Task: estimate the derived from displacements and Berry phases for the dielectric response (r²SCAN+U) result for LuVO3 (Pnma).
Answer: frequency of the softest polar mode 105 cm-1